Calculated properties

rhombohedral Ca4GeSi (R-3m) by r²SCAN + SOC => valence spin splitting 0.00 meV, valence spin splitting coefficient α 0.00 eV Å, conduction spin splitting 0.00 meV, conduction spin splitting coefficient α 0.00 eV Å
melt-quenched amorphous Ge0.09Sb0.17Te0.1Se0.64 by r²SCAN+rVV10 (remark: a learned potential made the glass) => harmonic heat capacity (100 K) 0.204 J/(g K), harmonic heat capacity (150 K) 0.237 J/(g K), harmonic heat capacity (200 K) 0.252 J/(g K), harmonic heat capacity (250 K) 0.260 J/(g K), harmonic heat capacity (300 K) 0.264 J/(g K), harmonic heat capacity (400 K) 0.269 J/(g K)
monoclinic NbTaTi2C4 (P2/m) by r²SCAN => states at the Fermi level 0.30 per eV per atom
tetragonal SnZrNiO6 (P4_2nm) by r²SCAN+U+rVV10 => volume 11.1 Å³/atom